Simulation summary

Crystal  Symmetry  Case  Functional  Remark  Net magnetic moment [μB per atom]
ScTiCu4  P4/mmm  -  LDA  -  0.00
Co3Ni8  C2/m  -  HSEsol  -  1.11
RbV4S8  C2/m  -  r2SCAN  -  0.38
Cs2Mo3O10  C2/c  -  HSE06  -  0.00
LiCr2Re2F15  P6322  -  r²SCAN+U  -  0.00
MnNi15Sn4  P4/mmm  -  r2SCAN  -  0.35
CaBi2SiO6  Pnma  -  r2SCAN  -  0.00
V2CSb  R-3m  -  r2SCAN  -  0.00
LuUF6  Fm-3m  -  r²SCAN+U  -  0.38
Sc4CoPt2  R-3m  -  r2SCAN  -  0.00
Na2Ag2NpTe4  C2/m  -  r²SCAN+rVV10  -  0.00
Cr5Se8  C2/m  -  r2SCAN  -  1.08
MnO2  P42/m  -  r²SCAN+U  -  0.00
MnRhCl6  C2  moments aligned in the same direction  r²SCAN+rVV10  -  0.50
β-RbCrCl3  -  (100) surface, 18.0 Å thick film  AM05  not the ground state  0.80
TiMo6S8  P1  -  r2SCAN  -  0.00